Calculated properties

Compound & Space group & Case & Functional & Mean lattice thermal conductivity in r2SCAN at 300 K [W/(m K)] & Lattice thermal conductivity in its worst direction at 300 K by the Boltzmann equation in r2SCAN [W/(m K)] & Ratio of the best direction's lattice thermal conductivity to the worst's at 300 K by the Boltzmann equation in r2SCAN & Mean width of the phonons, as a share of their frequency, at 300 K by the Boltzmann equation in r2SCAN [%] & Share of the lattice thermal conductivity that is tunnelling between modes at 300 K by the Boltzmann equation in r2SCAN [%] \\
\hline
BeTe & P63mc & temperature: 300 & Boltzmann equation in r²SCAN & 54.3 & 44.94 & 1.31 & 0.23 & 0.13 \\